| Formula | Symmetry | Case | Theory | Remark | Result |
|---|---|---|---|---|---|
| HfZrTi4 | #71 | - | r²SCAN | - | density of states within about 0.4 eV of the Fermi level 0.963 states/eV per atom |
| C12H12Br4CuN2 | #2 | using the C12H12Cl4CuN2 cell parameters | HSE06+D3(BJ) | doubtful: a missing or small moment may come from starting with too little spin, or none | density of states within about 0.4 eV of the Fermi level 0.077 states/eV per atom |
| Fe5Al8 | #217 | substitutional As on the Al site (As(Al)) (12-fold site), 1 out of 16 | r²SCAN | - | density of states within about 0.4 eV of the Fermi level 0.363 states/eV per atom; spin polarisation near the Fermi level -20.44 %; net spin moment of the cell 18.01 μB; largest spin moment on one atom 2.357 μB |
| In3Ga3PSb5 | Pmm2 | -3.6% biaxial strain in the (001) plane, other dimensions held | HSE06 | - | density of states within about 0.4 eV of the Fermi level 0.303 states/eV per atom |
| FeRh2Pt | #123 | neutral Rh-on-Pt antisite defect (Rh(Pt)), 32 atoms per supercell | HISS | - | density of states within about 0.4 eV of the Fermi level 0.429 states/eV per atom; spin polarisation near the Fermi level 10.29 %; net spin moment of the cell 35.88 μB; largest spin moment on one atom 3.766 μB |
| CoIrNi2Cu8 | #139 | - | r²SCAN | - | density of states within about 0.4 eV of the Fermi level 0.655 states/eV per atom; highest zone-centre vibration of the computed cell 272.7 cm⁻¹; largest spin moment on one atom 2.121 μB; energy of mixing from IrNiCu4 and CoNiCu4 in the P4/mmm structure -26.16 meV/atom |
| CoPt4Ni3Si8 | #6 | substitutional Au on the Pt site (Au(Pt)) (site 1 of 4), 1 out of 8 | r2SCAN-L | - | density of states within about 0.4 eV of the Fermi level 0.272 states/eV per atom |
| NiBiSe | #198 | neutral Bi-on-Ni antisite defect (Bi(Ni)), 24 atoms per supercell | r²SCAN | - | density of states within about 0.4 eV of the Fermi level 0.417 states/eV per atom |